First-principles data

WC-type molybdenum monocarbide by MS2 -> density of states within about 0.2 eV of the Fermi energy 0.199 states/eV per atom, average Fermi velocity 5.706 10⁵ m/s
NiLaN (P4$_2$/mmc, No. 131) by MACE-MPA-0 (machine-learned potential) -> lowest Γ-point phonon frequency excluding acoustic modes (imaginary reported as negative) 70.87 cm⁻¹
Th2Se5 (Pbcn) by hybrid DFT (HSE06) -> formation energy per atom -1.74 eV/atom
Zn$_3$Mg$_2$Se$_2$O$_3$ (P1, No. 1), in the Mg$_2$Zn$_3$S$_2$O$_3$ lattice by hybrid DFT (HSE06) -> calculated minimum direct band gap 2.470 eV, directional harmonic mean hole mass ⟨1/m$_h$*⟩⁻¹ 1.970 m_0
SrMnP$_2$O$_8$ (C2/m, No. 12) by r²SCAN+U -> strontium electric field gradient (V$_{zz}$) -7.90 ×10²¹ V/m², η of the EFG at Sr 0.22, magnitude of e²qQ/h at the Sr site 58.2 MHz, highest pure quadrupole resonance frequency of strontium 9.67 MHz, manganese electric field gradient (V$_{zz}$) -3.20 ×10²¹ V/m², η of the EFG at Mn 0.14
ZnRh$_2$Ge (Fm$\bar{3}$m, No. 225) by hybrid DFT (HSE06) -> density of states within about 0.2 eV of the Fermi energy 0.279 states/eV per atom, average Fermi velocity 6.053 10⁵ m/s
Pb$_3$Li$_{14}$Cs$_2$O$_{14}$ (Immm, No. 71) by DFT (r2SCAN) -> electron polaron coupling constant α 2.22, electron polaron binding energy 136 meV, electron polaron effective mass 0.92 m_0, effective longitudinal optical phonon frequency 59 meV
FeYbNaO$_3$ (C2/m, No. 12) by r²SCAN+U -> Bader volume averaged over Na sites 7.5 Å³, Bader volume averaged over Yb sites 12.2 Å³, Bader volume averaged over Fe sites 9.9 Å³, Bader volume averaged over O sites 13.9 Å³
W(110) on LaScO3(001) (orthorhombic perovskite structure) by r²SCAN+rVV10 -> interlayer distance at the interface 1.46 Å
CuAu-ordered CuInTe2 (P-4m2) by r²SCAN+rVV10 -> F$_{vib}$(50 K) 20 meV atom⁻¹, F$_{vib}$(100 K) 13 meV atom⁻¹, F$_{vib}$(200 K) -14 meV atom⁻¹, F$_{vib}$(298 K) -54 meV atom⁻¹, F$_{vib}$(600 K) -218 meV atom⁻¹, F$_{vib}$(1000 K) -496 meV atom⁻¹
MgH$_4$C$_4$O$_6$ (C2/c, No. 15), (110) surface, outermost layer H, subsurface O, from the bulk band edges by hybrid DFT (HSE06) -> VBM depth below vacuum 8.19 eV
Pt$_2$TiS$_6$ (P$\bar{3}$1m, No. 162) by DFT (LDA) -> electron effective mass m* 1.36 m_0